Task: estimate the r2SCAN+rVV10 result for the mercury gold selenide HgAu2Se2 in #64.
Answer: volume of the unit cell (20 atoms) 520.8 Å³ and volume per atom 26.04 Å³

Q: What does WC give for Ti5HfC3N3 in #8?
A: The unit cell volume is 242.2 Å³ and the number of atoms in the cell is 24.

Task: estimate the r2SCAN result for AlMgAsSe in #160.
Answer: volume of the conventional unit cell (hexagonal axes) 293.6 Å³ and number of formula units Z 3

Q: What does r2SCAN+rVV10 give for CuNa11Si12O12N12 in #1?
A: The unit-cell volume (48 atoms) is 546.7 Å³.

Q: What does PET-OMat-S (machine-learned potential) give for the rubidium lead chloride Rb2PbCl4 in #12 (remark: doubtful: it relaxed to a cell whose proportions differ from the given one's by over 8%)?
A: The unit cell volume is 494.3 Å³ and the number of formula units Z is 2.

Task: estimate the r2SCAN result for HfIr4Zn2Ga intermetallic in #123.
Answer: volume of the conventional unit cell 115.9 Å³ and number of formula units Z 1

Q: What does SevenNet-0 (machine-learned potential) give for In2NiIr2Zr3Mg in #38 (remark: doubtful: it relaxed to a cell whose proportions differ from the given one's by over 8%)?
A: The conventional cell volume is 340.2 Å³ and the number of atoms in the cell is 18.

Q: What does MACE-MPA-0 (machine-learned potential) give for Co2Ni5SiGe3 in #156?
A: The conventional cell volume (11 atoms) is 135.6 Å³ and the volume per atom is 12.32 Å³.

Task: estimate the BEEF-vdW result for Na2CdGe2Se6 in Cc.
Answer: unit cell volume 1290 Å³ and number of formula units Z 4

Q: What does r2SCAN give for the zirconium titanium selenide ZrTi2Se4 in #12?
A: The volume of the conventional unit cell is 298.8 Å³ and the number of atoms in the cell is 14.

Q: What does PBE0 give for lithium hydrogen selenide in #40?
A: The conventional cell volume is 220.6 Å³ and the number of atoms in the cell is 12.

Task: estimate the SevenNet-0 (machine-learned potential) result for the potassium scandium titanium oxide KScTi2O6 in #44.
Answer: unit cell volume (Z = 2) 228.1 Å³ and volume per atom 11.41 Å³